Computed values

Q: What does PBE give for HfCuSn in P63mc?
A: The volume of the unit cell is 112.4 Å³ and the number of atoms in the cell is 6.

Task: estimate the GFN1-xTB (tight binding) result for trigonal GeSi7C7Sn in #156.
Answer: volume of the unit cell 201.8 Å³ and number of formula units Z 1

Task: estimate the EAM (force field) result for cubic TiNi2 in #227.
Answer: volume of the unit cell 308.5 Å³, number of atoms in the cell 24 and volume per atom 12.86 Å³

Task: estimate the MACE-MPA-0 (machine-learned potential) result for hexagonal Sr2Hg2CTe in #174.
Answer: volume of the unit cell 486.4 Å³ and number of atoms in the cell 18

Q: What does r²SCAN give for trigonal K2PtC2 in #164?
A: The volume of the unit cell is 118.6 Å³, the number of formula units Z is 1 and the volume per atom is 23.72 Å³.

Task: estimate the PBEsol result for cubic K3TlBr4 in #221.
Answer: volume of the unit cell 281.5 Å³ and number of formula units Z 1

Task: estimate the r²SCAN result for orthorhombic La2Se3S in #44.
Answer: volume of the unit cell 349.2 Å³ and number of formula units Z 2

Task: estimate the r²SCAN result for monoclinic ordered TiTa0.5Nb0.5C2 in #13.
Answer: volume of the unit cell (16 atoms) 170.9 Å³

Q: What does r2SCAN+rVV10 give for Ag2BiGeO5 in Pbca?
A: The volume of the unit cell (Z = 8) is 1063 Å³ and the volume per atom is 14.77 Å³.

Task: estimate the PBEsol result for tetragonal Sr2HfSnO6 in #87.
Answer: volume of the unit cell 267.7 Å³ and number of atoms in the cell 20

Q: What does PBEsol give for monoclinic ordered Sc0.5Al0.5N in #8?
A: The volume of the unit cell (24 atoms) is 235.4 Å³.

Q: What does r²SCAN give for BaNi2Al2 in P4/nmm?
A: The volume of the unit cell is 203.4 Å³ and the number of formula units Z is 2.

Task: estimate the LDA result for tetragonal ScAgSe2 in #113.
Answer: volume of the unit cell (8 atoms) 161.7 Å³ and volume per atom 20.21 Å³

Task: estimate the LDA result for RuSe4 in C2/m.
Answer: volume of the unit cell 204.9 Å³, number of formula units Z 2 and volume per atom 20.49 Å³

Task: estimate the r²SCAN result for tetragonal TaCo4Ni15 in #123.
Answer: volume of the unit cell (Z = 1) 219.0 Å³ and volume per atom 10.95 Å³

Q: What does r²SCAN give for SrNbWTe5 in P-1?
A: The volume of the unit cell is 2410 Å³ and the number of formula units Z is 10.

Q: What does r²SCAN give for tetragonal LuPaO4 in #141?
A: The volume of the unit cell is 301.0 Å³ and the number of atoms in the cell is 24.

Task: estimate the WC result for tetragonal Au2ZnSiS4 in #82.
Answer: volume of the unit cell 321.4 Å³ and number of formula units Z 2

Q: What does PBEsol give for orthorhombic Ti3Mg5 in #47?
A: The volume of the unit cell (8 atoms) is 155.9 Å³.

Q: What does rSCAN give for cubic NbSn in #198?
A: The volume of the unit cell is 161.2 Å³ and the number of atoms in the cell is 8.

Q: What does r2SCAN+U+rVV10 give for triclinic TlCrSn2Cl8 in #2?
A: The volume of the unit cell is 317.4 Å³ and the number of formula units Z is 1.

Q: What does PBEsol give for Rb2PdBr4 in P4/mmm?
A: The volume of the unit cell is 254.3 Å³ and the number of atoms in the cell is 7.

Task: estimate the rigid-ion Morse (force field) result for orthorhombic BaSrZrTiO6 in #47.
Answer: volume of the unit cell 134.9 Å³ and number of formula units Z 1

Task: estimate the r²SCAN result for tetragonal MgPd2Pb in #139.
Answer: volume of the unit cell 284.5 Å³, number of formula units Z 4 and volume per atom 17.78 Å³